Calculations on amorphous Zn58Sn25In10Ge7 oxide with r2SCAN with HSE06's shift (remark: a learned potential made the glass) yield a refractive index n at λ = 633 nm of 2.067.

With r2SCAN with HSE06's shift, we obtain for amorphous tin zinc indium oxide (Sn0.39Zn0.31In0.3O1.54) (remark: a learned potential made the glass) a refractive index n at λ = 633 nm of 2.113.

Calculations on amorphous In0.58Si0.25Mg0.17Ox with r2SCAN with HSE06's shift (remark: a learned potential made the glass) yield a refractive index n at λ = 633 nm of 1.884.

Calculations on amorphous In0.34Sn0.29Zn0.29Zr0.08Ox with r2SCAN with HSE06's shift (remark: a learned potential made the glass) yield a refractive index n at λ = 633 nm of 2.105.

Calculations on amorphous indium tin oxide (In0.56Sn0.44O1.72) with r2SCAN with HSE06's shift (remark: a learned potential made the glass) yield a refractive index n at λ = 633 nm of 2.106.

With r2SCAN with HSE06's shift, we obtain for amorphous Zn76In24 oxide (remark: a learned potential made the glass) a refractive index n at λ = 633 nm of 2.184.

With r2SCAN with HSE06's shift, we obtain for amorphous silicon-nitrogen (66 at.% Si and 34 at.% N, ρ = 2.445 g/cm³) (remark: a learned potential made the glass; this method failed a lab check: refractive index) a refractive index n at λ = 633 nm of 3.186.

Calculations on amorphous Zn0.4Ga0.36Al0.24Ox with r2SCAN with HSE06's shift (remark: a learned potential made the glass) yield a refractive index n at λ = 633 nm of 1.859.

Calculations on amorphous silicon-carbon (57 at.% Si and 43 at.% C, ρ = 2.589 g/cm³) with r2SCAN with HSE06's shift (remark: a learned potential made the glass; this method failed a lab check: refractive index) yield a refractive index n at λ = 633 nm of 3.430.